Compound  Space group  Case  Method  Remark  Result
Sr3Mg4In2  C2/m  -  r²SCAN  -  V$_{zz}$(In) 13.7 ×10²¹ V/m²; asymmetry parameter of the electric field gradient at In 0.18; magnitude of the In quadrupole coupling constant 256 MHz; highest NQR transition frequency for In 42.6 MHz
Mg$_2$Sn$_4$Se$_5$Te  P3m1, No. 156  -  MACE-MPA-0 (machine-learned potential)  without LO-TO splitting  highest Γ-point phonon frequency 227 cm^-1
Sr$_2$Sn$_2$AsP  P4mm, No. 99  -  r2SCAN+rVV10  -  D(E$_F$) 0.28 per eV per atom
cristobalite-type boron arsenate  -  temperature: 300  Boltzmann equation in r2SCAN  -  Tr(κ$_L$)/3 at 300 K from DFT (r2SCAN) and the Boltzmann transport equation 41.29 W/m-K; minimum over directions of the r2SCAN lattice thermal conductivity (LTC) at 300 K 36.4 W/m-K; ratio of largest to smallest principal lattice thermal conductivity at 300 K from the phonon Boltzmann equation at the r²SCAN level 1.20; mean ratio of phonon line width to phonon frequency at 300 K (DFT-BTE, r2SCAN) 0.69 %; fraction of the phonon thermal conductivity carried by interband tunneling at 300 K (r2SCAN BTE) 0.24 %
SrCdPF  P4/nmm, No. 129  -  r2SCAN shifted to the HSE06 gap  -  n$_{⊥c}$ (λ = 589 nm) 3.17; refractive index n in the crystallographic c direction at λ = 589 nm 2.77
SrV$_2$O$_2$F$_8$  C2/m, No. 12  valence-band holes  HSE06 + SOC  The holes are so heavy that they may hop rather than move in bands, which the calculation assumes  thermoelectric power at 300 K and a carrier density of 1e+18 cm⁻³ 811 uV/K; thermoelectric power at 300 K and a carrier density of 1e+19 cm⁻³ 613 uV/K; thermoelectric power at 300 K and a carrier density of 1e+20 cm⁻³ 414 uV/K; thermoelectric power at 300 K and a carrier density of 1e+21 cm⁻³ 217 uV/K
RaMnS$_3$  P6$_3$/mmc, No. 194  -  r²SCAN  -  m*$_{DOS}$ (electrons) 0.79 m₀; N$_c$ at 300 K 1.8e+19 cm^-3; E(next same-spin CB) − E(lowest CB) 0.16 eV; effective hole mass 0.88 m₀; hole DOS mass m$_{dh}$ 0.88 m₀; effective density of states in the valence band at 300 K 2.1e+19 cm^-3
Fe5Ni7  C2/m  -  r²SCAN  -  modulus of rigidity 67 GPa; Young's modulus (Y) 181 GPa
Sc$_9$HfZr$_2$  P4/mmm, No. 123  -  r²SCAN  -  atomic volume 24 Å3/atom
trigonal Si$_3$N$_4$(10$\bar{1}$0) deposited on orthorhombic YFeO$_3$(001)  -  -  r2SCAN+rVV10  -  work of separation W$_{sep}$ 4.04 J m⁻²; shortest nearest-neighbor distance across the interface 1.67 Å; interfacial dipole energy 3.10 eV
NbVCr  Imma, No. 74  -  r²SCAN  -  PDOS(E$_F$) of niobium 4d orbitals per eV per atom of Nb 0.26; PDOS(E$_F$) of vanadium 3d orbitals per eV per atom of V 0.47; PDOS(E$_F$) of chromium 3d orbitals per eV per atom of Cr 0.47
Be$_2$PbGeAs$_4$  I$\bar{4}$, No. 82  -  strained cells' levels (r2SCAN, without spin-orbit coupling)  -  deformation potential Ξ of the conduction band 0.7 eV